Simulation summary

compound  symmetry  case  method  computed band gap [eV]  experimental value
HgSrSbH  P3m1  -  HSE06  0.79  -
Rb₂Te₃  Pnma  -  HSE06  1.40  -
NaCl-type sodium iodide  -  under 1 GPa pressure  GW (G0W0 from PBE)  5.76  NaI (rock salt, Fm-3m) at ambient pressure: band gap = 5.9 eV (mostly low-temperature values)
VMoN₂  P6̄m2  -  r²SCAN  0.00  -